At the r²SCAN level, ZrRu4Ga3 (No. 166) shows a bulk modulus of 215 GPa.

According to PBEsol+DMFT, Nb3Au2 (No. 139) has a largest lasting moment of a d shell in the paramagnet of 0.096 μB, a largest instantaneous moment of a d shell of 1.760 μB and a mass enhancement of the quasiparticles of 1.103.

According to HSE, a S-on-N substitution neighboring a Sn-on-Ga substitution in wurtzite GaN (No. 186) has a binding energy (positive if they attract) (Fermi level at the valence band's top) of -0.90 eV, a binding energy (positive if they attract) (Fermi level at mid-gap) of -0.90 eV, a binding energy (positive if they attract) (Fermi level at the conduction band's bottom) of -0.75 eV and a binding energy (positive if they attract) (between neutral defects) of -0.75 eV.

At the r²SCAN level, TaCuZnGa (No. 47) shows a quadrupole coupling size (Cu) of 21.7 MHz, a highest NQR line (Cu) of 10.9 MHz, a field gradient Vzz (Zn) of 5.86 ×10²¹ V/m², a field gradient's asymmetry (Zn) of 0.46, a quadrupole coupling size (Zn) of 17.3 MHz and a highest NQR line (Zn) of 5.00 MHz.

According to r²SCAN+rVV10, RbKCuAs (No. 11) has an electron mass (along b) of 0.22 m_e, an electron mass (along a) of 0.70 m_e and an electron mass (normal to the ab plane) of 0.88 m_e.

According to r²SCAN, CaAu6Ge2 (P4/mmm) has a volume of 19.2 Å³ per atom.

According to r²SCAN+rVV10, Fm-3m LuS(100) on Fm-3m MnS(100) has a shortest distance across of 2.66 Å and an interface dipole of -0.45 eV.

According to r²SCAN, Zr2Co2In (No. 127) has a log moment slope with log volume of 1.32 and a hydrostatic bulk modulus of 122 GPa.

At the r²SCAN shifted to the HSE06 gap level, Mg5NpN5 (No. 12) shows a calculated onset above band gap of 0.19 eV, an onset of direct absorption at 10 per μm of 1.71 eV, a direct absorption at 589 nm of 16 per μm and an efficiency of an ideal solar cell 0.5 μm thick by direct absorption of 27.7 %.

According to r²SCAN+rVV10, CuAu-ordered CuInTe2 (No. 115) (absolute temperature 300 K) has a frequency below which heat is carried in 100 nm grains (50%) of 46 cm-1 and a frequency below which heat is carried in 100 nm grains (90%) of 88 cm-1.

According to r²SCAN, InAl2Ga2As5 (No. 44) has a volume of 23.8 Å³ per atom.

At the r²SCAN+rVV10 shifted to the HSE06 gap level, Cu3(SeO3)2Br2 (C2/m) shows a refractive index at long wavelengths of 2.12, an electronic permittivity of 4.48, a refractive index at 589 nm of 2.26, a birefringence at long wavelengths of 0.406, a birefringence at 589 nm of 0.557 and a Abbe number of 7.7.

According to HSE, MgCd2Hg2Te5 (I-4m2) (-1% uniaxial strain along [001]) has a calculated band gap of 1.03 eV.

According to HSE, Ba4Mg3Li (No. 123) has a calculated band gap of 0.00 eV.

According to r²SCAN+U, Na4NiRuO6 (No. 5) has a calculated band gap of 0.55 eV.

At the r²SCAN+rVV10 level, orthorhombic PtGe2(010)/tetragonal Zn3P2(001) (remark: this method failed a lab check: work of separation) shows a work of separation of 1.17 J/m².

At the r²SCAN+rVV10 level, Be2GeSiAs4 (No. 5) shows a volume of 19.2 Å³ per atom.

At the r²SCAN level, Sc2AgGa3 (No. 25) shows a states at the Fermi level of 0.51 per eV per atom.

According to r²SCAN, BaPt2InSn (No. 11) has a nearest neighbours (Pt–Sn) of 2.70 Å, a nearest neighbours (Pt–In) of 2.76 Å and a nearest neighbours (Ba–Pt) of 3.19 Å.

At the Boltzmann equation in r²SCAN+rVV10 level, PbIn2S4 (Pnma) shows a share of the lattice thermal conductivity that is tunnelling between modes at 300 K by the Boltzmann equation in r2SCAN of 38.16 %, a ratio of the best direction's lattice thermal conductivity to the worst's at 300 K by the Boltzmann equation in r2SCAN of 1.73, a lattice thermal conductivity in its worst direction at 300 K by the Boltzmann equation in r2SCAN of 0.60 W/(m K), a mean width of the phonons, as a share of their frequency, at 300 K by the Boltzmann equation in r2SCAN of 6.07 %, a mean lattice thermal conductivity at 300 K by the Boltzmann equation in r2SCAN of 0.76 W/(m K) and a mean lattice thermal conductivity in r2SCAN with dispersion forces at 300 K in grains of 20 nm of 0.628 W/(m K).

According to HSE, holes in NdRuAsO (P4/nmm) has a Seebeck coefficient at 600 K (doping 1e+18 per cm³) of 2 μV/K, a Seebeck coefficient at 600 K (doping 1e+19 per cm³) of 2 μV/K, a Seebeck coefficient at 600 K (doping 1e+20 per cm³) of 2 μV/K and a Seebeck coefficient at 600 K (doping 1e+21 per cm³) of 1 μV/K.

According to r²SCAN+U, MgNiAl4O8 (No. 160) has a Neel temperature of 13 K, a mean field temperature of 21 K, a Curie Weiss temperature of -36 K, a magnon bandwidth of 7.3 meV, a fastest magnon speed of 5.2 km/s and a slowest magnon speed of 1.3 km/s.

At the GGA-PBEsol level, SrMg2Sn2 (I4/mmm) shows a bulk modulus of 42 GPa.

According to r²SCAN+rVV10 with HSE06 band edges, Hg on Zn's site in HgZnSe2 (Pna21) (in the growth that favours it most) has a formation energy with Fermi level at valence band top (charge +2) of 1.10 eV and a formation energy with Fermi level at valence band top (charge 0) of 0.19 eV.

According to r²SCAN, Pd5PtCu6 (Cmmm) has a states at the Fermi level of 0.67 per eV per atom.

According to r²SCAN with HSE06 band edges, the O vacancy in La4Zr3O12 (No. 1) (under growth conditions most conducive to the defect, on the 1a site at (0.66, 0.49, 0.18)) has a formation energy with Fermi level at valence band top (charge +2) of -7.84 eV, a formation energy with Fermi level at valence band top (charge +1) of -3.79 eV, a formation energy with Fermi level at valence band top (charge 0) of 0.57 eV, a formation energy with Fermi level at valence band top (charge -1) of 5.19 eV and a formation energy with Fermi level at valence band top (charge -2) of 10.41 eV.

At the r²SCAN level, W5RhIr4 (No. 123) shows a nearest neighbours (W–Rh) of 2.75 Å, a nearest neighbours (Ir–Ir) of 2.76 Å, a nearest neighbours (W–Ir) of 2.76 Å and a nearest neighbours (W–W) of 2.76 Å.

According to HSE, a C-on-P substitution in Sr5P8 (No. 12) (site multiplicity 4, Wyckoff letter i, coordinates 0.29, 0, 0.74) has a transition level above valence band (+2/+1) of 0.03 eV, a transition level below conduction band (+2/+1) of 1.84 eV, a transition level above valence band (+1/0) of 0.33 eV, a transition level below conduction band (+1/0) of 1.54 eV, a transition level above valence band (0/-1) of 0.70 eV and a transition level below conduction band (0/-1) of 1.17 eV.

According to r²SCAN+U+rVV10, Co5MnO12 (C2/m) has a mean Bader basin volume (Co) of 6.7 Å³, a mean Bader basin volume (Mn) of 6.7 Å³ and a mean Bader basin volume (O) of 11.6 Å³.

At the r²SCAN level, CaRh2P2 (No. 139) shows a rms displacement along one axis at 298 K (Ca) of 0.077 Å, a rms displacement along one axis at 298 K (Rh) of 0.069 Å and a rms displacement along one axis at 298 K (P) of 0.068 Å.

According to r²SCAN, RbPbIO6 (No. 182) has a field gradient Vzz (Rb) of -4.98 ×10²¹ V/m², a field gradient's asymmetry (Rb) of 0.00, a quadrupole coupling size (Rb) of 16.1 MHz, a highest NQR line (Rb) of 8.04 MHz, a field gradient Vzz (Pb) of 18.1 ×10²¹ V/m² and a field gradient's asymmetry (Pb) of 0.00.

At the rVV10 level, TiSn3S3Se5 (No. 156) shows a lowest optical phonon at the zone centre (negative if imaginary) of -43.29 cm⁻¹.